First-principles data

| crystal | symmetry | system | method | remark | result |
|---|---|---|---|---|---|
| MoO6SbSr | P-31c | - | r2SCAN+U | - | average Bader volume of Sr 18.1 Å3; average Bader volume of Mo 9.5 Å3; average Bader volume of Sb 9.1 Å3; average Bader volume of O 15.5 Å3 |
| NbNi6Zr | P-6m2 | - | r2SCAN | - | wavelength of the reflectance dip 390 nm; dip reflectivity R_dip 56 % |
| magnesium germanium arsenide (110) (I-42d)/AlGaAs2(100) (P-4m2) [zincblende (110)] heterojunction | - | - | r2SCAN+rVV10 with HSE06 band edges | not checked against measurements | Ev(MgGeAs2) - Ev(AlGaAs2) -0.05 eV; Ec(MgGeAs2) - Ec(AlGaAs2) -0.29 eV |
| GdAsS | Pnma | 155Gd Mössbauer spectrum | r2SCAN | - | Gd Mössbauer isomer shift with respect to a source in SmPd3 0.60 mm/s; Gd quadrupole interaction eQV_zz 1.65 mm/s; Vzz(Gd) 3.74 ×10²¹ V/m²; ηQ(Gd) 0.46 |
| BaHMgP | P63mc | (0001) biaxial strain, ε = -3% | HSE06 | without LO-TO splitting | highest optical phonon frequency at Γ 1200 cm^-1 |
| amorphous Hf58Si29Ti13 oxide | - | - | r2SCAN+rVV10 | a learned potential made the glass | density 6.53 g/cm³ |
| AuEu2Ge3 (001) | Fmmm | top layer 2 Eu, then AuGe | r2SCAN | - | workfunction 2.36 eV |
| AgCNO | P21/m | - | HSE06+D3 | - | theoretical VBM–CBM gap 4.48 eV |
| ClN2Na2 | C2/m | - | LDA | - | average DOS within approximately ±0.4 eV of the Fermi level 0.414 states/eV per atom |
| CaAgAu | Pnma | - | r2SCAN | - | average volume per atom 22.4 Å³ per atom |
| ZrNBr | R-3m | Br vacancy, in the growth that favours it most | r2SCAN+rVV10 with HSE06 band edges | - | formation energy at the VBM for charge state +1 -0.75 eV; formation energy at the VBM for charge state 0 1.52 eV |
| Mg2Ir3Al9 | Cmcm | 193Ir Mössbauer spectrum | r2SCAN | - | ⟨δ⟩ relative to Ir metal 0.85 mm/s |
| Cl6PbV2 | P-31m | - | r2SCAN+U+rVV10 | - | TN 17 K; mean-field critical temperature 27 K; Curie–Weiss temperature -27 K; energy span of the magnon dispersion 4.7 meV; maximum spin wave speed c_max 1.8 km s⁻¹ |
| a-Fe39Co34B27 (at.%) | - | - | r2SCAN | a learned potential made the glass | density 7.64 g/cm³ |
| Bi25FeO39 | P1 | - | HSE06 | - | bandgap calculated with spin–orbit coupling (SOC) 3.11 eV |
| PtC4N2H16Cl6 | Immm | - | r2SCAN+rVV10 | - | N 2p orbital occupancy per atom 3.5; nitrogen 2p band centre (filled states only, valence band top at zero) -6.90 eV; H 1s orbital occupancy per atom 0.6; hydrogen 1s band centre (filled states only, valence band top at zero) -5.08 eV; Pt 5d orbital occupancy per atom 8.0; platinum 5d band centre (filled states only, valence band top at zero) -3.14 eV |
| C4RuSc3 | C2/m | - | r2SCAN | - | formation energy -0.59 eV atom⁻¹ |
| CrNa2Se3 | C2/m | - | HSE06 | - | theoretical VBM–CBM gap 0.00 eV |
| CoGaLiTa | F-43m | - | HSE06 | - | theoretical VBM–CBM gap 1.59 eV |
| BiMnPd4 | C2/m | - | r2SCAN | metallic, and in good metals electrons carry most of the heat | K/G 4.97; vl 3.87 km s⁻¹; shear-wave speed cs 1.54 km s⁻¹; average speed of sound 1.75 km s⁻¹; Debye temperature θD 204 K; κL,min 0.60 W/m-K |
| P6/mmm NdGa2(0001) on P-6m2 InSe(0001) | - | - | r2SCAN+rVV10 | - | smallest cross-interface atomic separation 2.95 angstrom; interface dipole (ID) -1.84 eV |
| elemental silicon-I | - | Pd_i, at the chemical potential limit most favorable to the defect | r2SCAN with HSE06 band edges | further charges may be stable | formation energy at the VBM for charge state +2 2.15 eV; formation energy at the VBM for charge state +1 1.98 eV; formation energy at the VBM for charge state 0 1.80 eV |
| hafnium disulphide (0001) | R-3m | top layer S, then Hf | r2SCAN+rVV10 | - | E_cleav 17.5 meV Å⁻²; mean tensile surface stress (τ11 + τ22)/2 -0.1 N/m |
| Cu2Na2NpSe4 | C2/m | - | r2SCAN | - | abs(m_spin) on Np (SOC) 2.93 Bohr magnetons |